When Ba3SrMg2Si4O14 in Cm is calculated with HSE06, the shortest distance from Ba to its first shell of neighbours is 2.647 Å and the longest distance from Ba to its first shell of neighbours is 2.950 Å.